Simulation summary

[r²SCAN] CoNiCu4Al4 (space group Cm, no. 8): unit cell volume (Z = 2) = 258.9 Å³, volume per atom = 12.95 Å³
[GGA-PBEsol] B2 ScAl: unit cell volume (2 atoms) = 37.38 Å³
[SevenNet-0 (machine-learned potential)] ZnVO3 (space group Pnma, no. 62): unit cell volume = 203.1 Å³, number of formula units Z = 4
[r2SCAN+U] SrCuMg(PO4)2 (space group P-1): unit cell volume (26 atoms) = 301.3 Å³